| Formula | Symmetry | Method | Cell volume (hexagonal axes) [Å³] | Number of formula units Z | Volume per atom [Å³] |
|---|---|---|---|---|---|
| Li₂MnTa₃O₈ | R3m, No. 160 | DFT-PBEsol | 474.8 | 3 | 11.30 |